Calculated properties

| crystal | method | remark | result |
|---|---|---|---|
| CuInS2(110) on SiGe(110) | HSE06 | not checked against measurements | valence-band edge of CuInS2 above that of SiGe -0.94 eV; conduction-band edge of CuInS2 above that of SiGe -0.77 eV |
| AlAs(110) on CuAlSe2(110) | HSE06 | - | valence-band edge of AlAs above that of CuAlSe2 0.24 eV |
| Cc Cu2SiSe3(010) on Fd-3m Si(110) | r2SCAN+rVV10 with HSE06 band edges | - | valence-band edge of Cu2SiSe3 above that of Si -0.0388 eV; conduction-band edge of Cu2SiSe3 above that of Si 0.259 eV |
| Sb2S3(100) on CaWO4(001) | r2SCAN+rVV10 with HSE06 band edges | - | valence-band edge of Sb2S3 above that of CaWO4 2.68 eV; conduction-band edge of Sb2S3 above that of CaWO4 -1.12 eV |
| CaO(100) on ZnSe(110) | r2SCAN+rVV10 with HSE06 band edges | - | valence-band edge of CaO above that of ZnSe -0.485 eV; conduction-band edge of CaO above that of ZnSe 2.49 eV |
| F-43m InSb(110) on Pnnm In4Te3(010) | r2SCAN+rVV10 with HSE06 band edges | - | valence-band edge of InSb above that of In4Te3 0.284 eV; conduction-band edge of InSb above that of In4Te3 -0.0936 eV |
| KZnF3(100) on PbS(100) | r2SCAN+rVV10 with HSE06 band edges | - | valence-band edge of KZnF3 above that of PbS -3.43 eV; conduction-band edge of KZnF3 above that of PbS 2.50 eV |
| Cs2TeBr6(100) on SrBi2Ta2O9(100) | r2SCAN+rVV10 with HSE06 band edges | - | valence-band edge of Cs2TeBr6 above that of SrBi2Ta2O9 1.40 eV; conduction-band edge of Cs2TeBr6 above that of SrBi2Ta2O9 0.10 eV |